DFT results

At the DFT (PBEsol) level, CoMn2Ni (P4/mmm) (remark: not the ground state) shows a volume of the unit cell of 41.09 Å³ and a number of formula units Z of 1.